Simulation summary

Q: What does r2SCAN+rVV10 give for a (001) slab of vanadium oxide VO3 (C2/m) (outermost layer half a layer of O, subsurface half a layer of O and 2 O)?
A: The cleavage energy is 10.1 meV/Å^2, the filled surface-state level above E_v is 0.11 eV and the azimuthally averaged tensile surface stress is 0.1 N/m.